Simulation summary

1. Ga2In3Ca2 [C2/m]: r2SCAN meta-GGA energy above the convex hull 84 meV atom⁻¹, cohesive energy of the solid 2.88 eV atom⁻¹, N(EF) 0.45 per eV per atom, bare Sommerfeld coefficient 7.42 mJ/(mol K²), D_calc 5.48 g/cm³